{"compound": "Sc5In4Ga", "space_group": "P4/mmm, tetragonal", "method": "r²SCAN", "net magnetic moment [μB per atom]": 0.00}
{"compound": "SmSnF7", "space_group": "P21/c", "system": "at 600 K", "method": "r²SCAN", "frequency below which heat is carried in 100 nm grains (50%) [cm-1]": 43, "frequency below which heat is carried in 100 nm grains (90%) [cm-1]": 174}
{"compound": "BaSrCl4", "space_group": "P4/mmm, tetragonal", "method": "GGA-PBEsol", "remark": "doubtful: two programs disagree under PBEsol", "hole mass (harmonic mean over directions) [m_e]": 1.187}
{"compound": "Ag2MgGeS4", "space_group": "I-4", "system": "electrons", "method": "HSE06 with spin–orbit coupling", "highest power factor over relaxation time (with a coefficient of at least 100 microvolt per K, 900 K) [×10¹⁰ W/(m K² s)]": 9.8}
{"compound": "HgGeSe", "space_group": "P2_1/m, monoclinic", "method": "r2SCAN+rVV10, from the optical spectrum", "plasma energy of the free electrons [eV]": 3.18}
{"compound": "HfNbMn3Zn", "space_group": "P6_3mc, hexagonal", "method": "r²SCAN", "largest atomic moment [μB]": 3.23, "magnetisation [T]": 0.00, "size of the spin polarisation at Fermi level [%]": 0.00, "lead of parallel spins over the best other order [meV per magnetic atom]": -127}
{"compound": "Cu7Sn", "space_group": "Fm-3m, cubic", "method": "SevenNet-0 (machine-learned potential)", "bulk modulus [GPa]": 114}
{"compound": "Pt3As2", "space_group": "C2/c, monoclinic", "method": "HSE", "calculated band gap with spin-orbit coupling [eV]": 0.00}